DFT results

CdMoF6 (R-3) by DFT-HSE06 (remark: doubtful: it relaxed to a cell whose proportions differ from the given one's by over 8%) → volume of the conventional unit cell (hexagonal axes) 400.9 Å³, number of atoms in the cell 24